DFT results

We ran AMSET (on r2SCAN's bands) on BiSbSe3 in Pnma and found that its electron drift mobility in the PV cell is 43.9 cm2/V·s and its hole mobility in the cell is 8.0 cm2/V·s.
When LaSiTe3 in P21/c is calculated with AMSET (on r2SCAN's bands), the electron drift mobility in the PV cell is 12.9 cm2/V·s and the hole mobility in the cell is 27.9 cm2/V·s.